Compound; Symmetry; Functional; Result
Nb2Ta2HfC5; Imm2; DFT-PBEsol; unit cell volume (Z = 2) 223.9 Å³
HgPb4STe4; R-3m; DFT-PBEsol; "unit cell volume (hexagonal axes) 913.6 Å³; number of formula units Z 3"